Simulation summary

At the DFT (r2SCAN) level, AlMg$_{2}$NaS$_{4}$ (I-42m, tetragonal) shows a minimum aluminum–sulfur bond distance d$_{min}$ of 2.25 angstrom, a minimum magnesium–sulfur bond distance d$_{min}$ of 2.47 angstrom and a minimum sodium–sulfur bond distance d$_{min}$ of 2.71 angstrom. According to PET-OMat-S (machine-learned potential), RhAl$_{2}$ (C2/m, monoclinic) has an enthalpy of formation of -0.6 eV atom⁻¹. At the r2SCAN+U level, Ba₂TaWO₆ (Fm3̄m, #225) shows a single-axis rms displacement u$_{rms}$ (Ba, 298 K) of 0.076 angstrom, a single-axis rms displacement u$_{rms}$ (Ta, 298 K) of 0.050 angstrom, a single-axis rms displacement u$_{rms}$ (W, 298 K) of 0.048 angstrom and a single-axis rms displacement u$_{rms}$ (O, 298 K) of 0.081 angstrom. According to DFT (r2SCAN), Sc5ZrN6 (C2/m) has a mean Bader effective charge Q$_{B}$ of Sc of 1.84 e, a mean Bader effective charge Q$_{B}$ of Zr of 2.22 e and a mean Bader effective charge Q$_{B}$ of N of -1.91 e. According to DFT (r2SCAN), Al$_{2}$ZnPt$_{8}$ (C2/m, monoclinic) has a density of states at the Fermi level with spin-orbit coupling of 0.58 per eV per atom and a cohesion energy calculated with SO coupling of 5.08 eV atom⁻¹. At the r2SCAN with HSE06's shift level, a-Se-Sb-Ge (7 at.% Sb and 5 at.% Ge, balance Se) (remark: a learned potential made the glass) shows a refractive index n at λ = 1550 nm of 2.818. According to r2SCAN with spin–orbit coupling, V$_{2}$O$_{5}$ (divanadium pentoxide) (Cc, monoclinic) has an intrinsic electrical conductivity divided by the relaxation time at 900 K of 7.3e-05 ×10¹⁸ per Ω m s. According to DFT (r2SCAN), SnPd$_{4}$Ba$_{2}$Sb$_{3}$ (P-4m2, tetragonal) has a barium electric field gradient (V$_{zz}$) of 2.22 ×10²¹ V/m², a barium electric field gradient (EFG) asymmetry parameter of 0.85, an abs(C$_{Q}$) for Ba of 12.7 MHz, a highest ν$_{NQR}$(Ba) of 7.06 MHz, a tin electric field gradient (V$_{zz}$) of -18.4 ×10²¹ V/m² and a tin electric field gradient (EFG) asymmetry parameter of 0.00. At the dielectric-dependent PBE0 level, amorphous Sm0.7Ba0.3O1.35 on GaN (remark: a learned potential made the glass; 4f levels left out) shows a calculated band-gap energy of the gate insulator of 4.608 eV. According to DFT (r2SCAN), a (110)-oriented Y$_{15}$GdO$_{24}$ surface (C2, monoclinic) (outermost layer Y$_{3}$O$_{6}$, subsurface Y, from the bulk band edges) has an E$_{vac}$ − E$_{CBM}$ of 0.5 eV. According to hybrid DFT (HSE06), NiCd$_{5}$O$_{6}$ (P31m, trigonal) (remark: doubtful: the run may have ended in a false, metastable or unconverged electronic or spin state) has a net spin moment of 0.2 μ_B/atom. At the r2SCAN+rVV10 with HSE06 band edges level, the WSi$_{2}$(110)/monolayer InSe contact (remark: the sheet didn't stay whole; this method failed a lab check: a barrier's change between two contacts, against spectra) shows an electron barrier height of 0.477 eV and a hole barrier height of 1.94 eV. According to r2SCAN+rVV10, C$_{5}$H$_{18}$Cl$_{3}$N$_{5}$O$_{3}$RuS (P2$_{1}$, monoclinic) has an energy above hull (E$_{hull}$) of 160 meV per atom, an E$_{coh}$ of 4.03 eV atom⁻¹ and a ρ$_{calc}$ of 1.97 g/cc. At the r2SCAN+U level, LiCuScF6 (P42nm) shows an enthalpy of formation of -3.2 eV atom⁻¹. At the r2SCAN+U level, Ni$_{5}$HfO$_{10}$B$_{2}$ (Pnma, orthorhombic) shows a net spin moment of 0.0 μ_B/atom. At the r2SCAN+rVV10 level, Sr2LaAl2Sb4 (C2/m) shows a ρ × λ (worst axis) of 119 ×10⁻¹⁶ Ω m². According to SCAN, TaLiO$_{2}$ (P-6m2, hexagonal) (remark: doubtful: it includes the strain energy of another functional's geometry) has an energy difference ΔE with respect to the P63/mmc ordered configuration of 653.3 meV per atom. According to HSEsol, Nb$_{3}$Te (Pm-3n, cubic) has a calculated band gap E$_{g}$ of 0.0 eV. When Nb3Te (Pm-3n) is measured, the band gap is 0 eV (A15, a metal, no gap). According to r2SCAN+rVV10, ScTl$_{2}$CsI$_{6}$ (R3, rhombohedral) has an average Bader volume per Cs atom of 40.8 Å3, an average Bader volume per Tl atom of 34.1 Å3, an average Bader volume per Sc atom of 11.6 Å3 and an average Bader volume per I atom of 53.1 Å3. At the DFT (r2SCAN) level, MgHgS2 (P-4m2) shows an electron effective mass of 0.20 mₑ. According to DFT (r2SCAN), SrMg11Rh (C2/m) (remark: metallic, and in good metals electrons carry most of the heat) has a ratio of bulk modulus to shear modulus of 2.10, a longitudinal acoustic velocity of 5.18 km s⁻¹, a transverse sound velocity of 2.80 km s⁻¹, a Debye velocity of 3.12 km s⁻¹, a T$_{Debye}$ of 326 K and a κ$_{min}$ of 0.74 W m⁻¹ K⁻¹. According to DFT (r2SCAN), NbTi$_{2}$P (Cmcm, orthorhombic) has an unscreened plasma energy of the conduction electrons of 2.81 eV, a smallest principal Drude plasma energy ħω_p of 2.52 eV, a lowest plasmon energy of 19.96 eV, a solar absorptance of an opaque sample of 42 %, a visible light transmittance of a 10 nm film of 21 % and a spectral extent of optical hyperbolicity of 0.00 eV. According to DFT (r2SCAN), Ta2Cr4Ge3C3 (C2/c) has a ρ × λ (worst axis) of 32.1 ×10⁻¹⁶ Ω m². According to DFT (r2SCAN), RuAgNaCl$_{6}$ (P-31c, trigonal) has a calculated band gap E$_{g}$ of 0.2 eV.